First-principles data

r²SCAN+U predicts that KBiFe$_{2}$O$_{5}$ (space group P2/c, monoclinic) has a cell volume V of 271.3 Å³, a number of atoms in the cell of 18 and a volume per atom of 15.07 Å³. HSE06 hybrid DFT predicts that Pd$_{4}$NiAuSn$_{2}$ (space group Pmmm, orthorhombic) has a cell volume V of 126.5 Å³ and a number of atoms in the cell of 8. OFR2 gives InAuSn (space group F-43m) a cell volume V (12 atoms) of 286.8 Å³. HSE06 hybrid DFT gives InMo$_{4}$O$_{6}$ (space group P4/mbm, tetragonal) a cell volume V of 266.2 Å³ and a number of atoms in the cell of 22. DFT (PBEsol) predicts that PtGa (space group Pm-3m, cubic) has a cell volume V of 29.40 Å³, a number of atoms in the cell of 2 and a volume per atom of 14.70 Å³. r²SCAN+rVV10 gives Cs$_{2}$NbBr$_{4}$F$_{2}$ (space group C2/m, monoclinic) a cell volume V (18 atoms) of 572.2 Å³. DFT (PBEsol) predicts that ordered Ta$_{0.5}$Nb$_{0.5}$N (space group P-6m2, hexagonal) has a cell volume V (8 atoms) of 85.15 Å³. DFT (PBEsol) gives Mg$_{3}$RuPd$_{2}$InGe$_{2}$ (space group Amm2, orthorhombic) a cell volume V (Z = 2) of 298.9 Å³ and a volume per atom of 16.61 Å³. r2SCAN meta-GGA predicts that CaSnN2 (space group P4/nmm, no. 129) has a cell volume V of 126.0 Å³, a number of formula units Z of 2 and a volume per atom of 15.75 Å³. PBE+U gives NbTaO$_{4}$ (space group Cmmm, orthorhombic) a cell volume V of 144.0 Å³ and a number of formula units Z of 2. optB88-vdW predicts that NbAuAl$_{2}$ (space group P4/mmm, tetragonal) has a cell volume V (4 atoms) of 65.47 Å³. DFT (PBEsol) gives rock-salt GeSe a cell volume V of 172.1 Å³ and a number of formula units Z of 4.